Simulation summary

La5AsS4 (space group C2/m, no. 12); r²SCAN+rVV10; density 5.72 g/cm³; energy above competing phases 1 meV/atom; cohesive energy 6.00 eV/atom; states at Fermi level 0.49 per eV per atom
LiBaSb (space group P63/mmc, no. 194); HSE06 + SOC; undoped Seebeck coefficient (900 K) -16 μV/K